DFT results

Compound & Symmetry & Functional & Remark & Total magnetic moment [μB per formula unit] \\
\hline
trigonal cesium zinc borate fluoride & P321 & r2SCAN+rVV10 & - & 0.00 \\
Pd$_2$ScLu & Fm$\bar{3}$m & DFT (PBEsol) & - & 0.00 \\
CaPr2O4 & Pbam & r2SCAN meta-GGA & 4f moments left out & 0.00 \\
MnRuO$_4$ & Cmmm & r2SCAN meta-GGA & - & 4.14 \\
MnCo2S4 & P-1 & DFT (PBEsol) & not the ground state & 0.09 \\
Cu$_2$O$_5$S & C2/m & r2SCAN meta-GGA & in its own antiferromagnetic order & 0.00 \\
NdS & Fm$\bar{3}$m & DFT (PBE) & 4f moments left out & 0.00 \\
Co$_6$BPb$_2$ & P$\bar{6}$2m & DFT (PBEsol) & another spin order may be lower & 6.71 \\
AlIn$_3$O$_6$ & Ia$\bar{3}$ & HSE06 hybrid DFT & - & 0.00 \\
AgAuI4 & P2/c & DFT (PBE) & - & 0.00 \\
NiB$_8$ & R$\bar{3}$m & r2SCAN meta-GGA & - & 0.00 \\
VOF & Pnma & HSE06 hybrid DFT & - & 2.00 \\
NiCo6Al & P4/mmm & r2SCAN meta-GGA & another spin order may be lower & 11.03 \\
Ti$_2$Mg$_6$O$_9$ & C2/m & r2SCAN+U & - & 0.00 \\
PbSr$_6$GeO$_2$ & Cmcm & r2SCAN meta-GGA & - & 0.00 \\
Chevrel-phase Mo$_6$BaS$_8$ & - & DFT (PBEsol) & - & 0.00 \\
Sc3Si5 & P-62m & r2SCAN meta-GGA & - & 0.00 \\
Sc$_3$MnAg$_3$S$_8$ & R$\bar{3}$m & r2SCAN meta-GGA & - & 0.00 \\
SeSCl$_2$ & R3 & r2SCAN+D4 & - & 0.00 \\
ZnHgBa$_4$As$_4$ & I222 & r2SCAN+rVV10 & - & 0.00 \\
Zn$_3$Cr$_4$Ta$_2$N$_3$ & C2/c & r2SCAN meta-GGA & - & 0.00 \\
Ir$_3$Ni$_4$ & I4/mmm & r2SCAN meta-GGA & the magnetic order is undecided & 0.00 \\
VLi$_2$Se$_2$ & P$\bar{4}$m2 & DFT (PBEsol) & another spin order may be lower & 3.0 \\
Sn$_5$Ir$_6$B$_2$ & P$\bar{6}$2m & r2SCAN+rVV10 & - & 0.00 \\
SnSiTe3 & P21/c & r2SCAN meta-GGA & - & 0.00 \\
VRbO$_2$ & I$\bar{4}$2d & DFT (PBE) & - & 2.0 \\
Ni3PtAu4 & R-3m & DFT (PBEsol) & another spin order may be lower & 1.08 \\
MnPtPdNi & Pmmm & DFT (PBE) & - & 4.68 \\
Bi$_2$EuCaRb$_2$ & P$\bar{4}$m2 & r2SCAN+rVV10 & - & 0.00 \\
Ga$_3$Mn$_5$Ge$_2$ & Cmcm & r2SCAN meta-GGA & the magnetic order is undecided & 0.00 \\
L12 PtNi$_3$ & Pm$\bar{3}$m & DFT (PBE) & - & 2.28 \\
Fe2CoPd3 & P2/m & PBEsol+SOC & another spin order may be lower & 8.93 \\